Computed values

Q: What does r²SCAN+rVV10 give for LaBi3As4 [Pm-3m, no. 221]?
A: The unit-cell volume (8 atoms) is 220.4 Å³.

Task: estimate the SevenNet-l3i5 (machine-learned potential) result for CuGaAl [Fmmm, no. 69] (remark: doubtful: it relaxed to a cell whose proportions differ from the given one's by over 8%).
Answer: unit-cell volume (Z = 8) 367.4 Å³ and volume per atom 15.31 Å³

Task: estimate the DFT-LDA result for Zr4PtZn [C2/m, no. 12].
Answer: unit-cell volume (12 atoms) 229.3 Å³ and volume per atom 19.10 Å³

Q: What does PET-OMAD-S (machine-learned potential) give for Li2HgSiSe4 [Aem2]?
A: The unit-cell volume (Z = 4) is 764.5 Å³ and the volume per atom is 23.89 Å³.

Q: What does r²SCAN give for Ti2Mn [Fd-3m, no. 227]?
A: The unit-cell volume (Z = 32) is 1500 Å³.

Task: estimate the r²SCAN+rVV10 result for CsKAl6O4N4 [C222, no. 21].
Answer: unit-cell volume 785.3 Å³ and number of atoms in the cell 64

Q: What does MS-B86bl give for Ba3Ta2O8 [R-3m, no. 166]?
A: The unit-cell volume (hexagonal axes) is 706.4 Å³ and the number of atoms in the cell is 39.

Task: estimate the DFT-LDA result for CsLiCdS2 [P3m1].
Answer: unit-cell volume (5 atoms) 121.0 Å³

Q: What does r²SCAN+rVV10 give for EuNi4As2 [P42/mnm, no. 136]?
A: The unit-cell volume is 198.0 Å³ and the number of formula units Z is 2.

Q: What does r²SCAN give for Fe3AuN [Pm-3m, no. 221]?
A: The unit-cell volume is 58.45 Å³ and the number of atoms in the cell is 5.

Task: estimate the MACE-MPA-0 (machine-learned potential) result for lanthanum yttrium oxide (LaYO3) [P-3m1, no. 164].
Answer: unit-cell volume 151.7 Å³ and number of formula units Z 2

Q: What does GGA-PBEsol give for Mg7HgO8 [R-3m, no. 166]?
A: The unit-cell volume (hexagonal axes, 48 atoms) is 476.3 Å³.

Q: What does MACE-MPA-0 (machine-learned potential) give for B2 TiRu?
A: The unit-cell volume (Z = 1) is 29.13 Å³.

Q: What does SevenNet-l3i5 (machine-learned potential) give for CrGe2 [P6222]?
A: The unit-cell volume (9 atoms) is 129.8 Å³.

Task: estimate the GGA-PBE result for Ca2BiVO6 [I4/m, no. 87].
Answer: unit-cell volume (Z = 2) 267.1 Å³

Q: What does r²SCAN give for Rb2MoWBr12 [R-3m]?
A: The unit-cell volume (hexagonal axes) is 1610 Å³, the number of formula units Z is 3 and the volume per atom is 33.55 Å³.